DFT results

Task: estimate the r2SCAN+U result for La2NiO4 (I4/mmm) (remark: has imaginary modes).
Answer: largest imaginary phonon frequency -100 1/cm, phonon cutoff frequency 725 1/cm and frequency of the highest longitudinal optical (LO) mode at the Γ point 699 1/cm

Q: What does r2SCAN+rVV10 give for monoclinic SrBiAuTe3 (P2_1/m) (remark: has imaginary modes)?
A: The largest imaginary phonon frequency is -24 1/cm, the phonon cutoff frequency is 146 1/cm and the frequency of the highest longitudinal optical (LO) mode at the Γ point is 146 1/cm.

Task: estimate the r2SCAN meta-GGA result for orthorhombic MgInTiS4 (Imma) (remark: has imaginary modes).
Answer: largest imaginary phonon frequency -25 1/cm

Task: estimate the r2SCAN+U result for triclinic CuCr2O6 (P-1) (remark: has imaginary modes).
Answer: largest imaginary phonon frequency -42 1/cm, phonon cutoff frequency 989 1/cm and frequency of the highest longitudinal optical (LO) mode at the Γ point 989 1/cm